Pt₂RhGa intermetallic (No. 123) | DFT (r2SCAN) | optical dielectric constant (real part, 633 nm) 4.1 | ε_2 at 633 nm 25
SrLaB₁₂ (strontium lanthanum boride) (No. 225) | DFT (r2SCAN) | optical dielectric constant (real part, 633 nm) 6.1 | ε_2 at 633 nm 0.91
HfMo₂ intermetallic (No. 194) | DFT (r2SCAN) | optical dielectric constant (real part, 633 nm) -3.9 | ε_2 at 633 nm 39
Ti4ZnGaC2 (P-6m2) | DFT (r2SCAN) | optical dielectric constant (real part, 633 nm) 5.6 | ε_2 at 633 nm 13
RuCuGa₂ intermetallic (No. 67) | DFT (r2SCAN) | optical dielectric constant (real part, 633 nm) 11 | ε_2 at 633 nm 15
Sr₃Rh₄Sb₄ (strontium rhodium antimonide) (No. 217) | DFT (r2SCAN) | optical dielectric constant (real part, 633 nm) 2.7 | ε_2 at 633 nm 12
TaRh₂Au intermetallic (No. 59) | DFT (r2SCAN) | optical dielectric constant (real part, 633 nm) 9.7 | ε_2 at 633 nm 28
Y₂Pd₅Zn₅ intermetallic (No. 47) | DFT (r2SCAN) | optical dielectric constant (real part, 633 nm) -8.5 | ε_2 at 633 nm 10